We ran HSE06+SOC on In0.25Al0.75N/In0.125Ga0.875N on ZnO(0001) and found that its calculated bandgap of In0.25Al0.75N is 3.556 eV and its calculated bandgap of In0.125Ga0.875N is 2.685 eV.
We ran a dielectric-dependent hybrid+SOC on the interface of LaLu0.75Sc0.25O3 with LaIn0.75Al0.25O3, (001) orientation, at the in-plane lattice constant of LaLu0.75Sc0.25O3 and found that its calculated bandgap of LaLu0.75Sc0.25O3 is 6.296 eV and its calculated bandgap of LaIn0.75Al0.25O3 is 5.022 eV.
We ran HSE06+SOC on In0.125Al0.375Ga0.5N/In0.3125Al0.4375Ga0.25N on GaN(0001) and found that its calculated bandgap of In0.125Al0.375Ga0.5N is 3.254 eV and its calculated bandgap of In0.3125Al0.4375Ga0.25N is 2.752 eV.